Simulation summary

HSE06+D3 predicts that urea (CH4N2O) (under 2 GPa) has a change in cell volume of -8.333 %. r2SCAN meta-GGA predicts that trigonal ordered Ga0.25Al0.75N in P3m1 (under 10 GPa) has a change in cell volume of -4.308 %.